Computed values

Formula & Case & Theory & Film thickness required to reach an optical density of 3 at 193 nm [nm] & Thin-film refractive index (n) at λ = 193 nm & k_film(193 nm) \\
\hline
pyroxene-type BiGaO3 & gap: HSE06 & r2SCAN with the gap of HSE06, with independent particles & 79 & 2.59 & 1.30 \\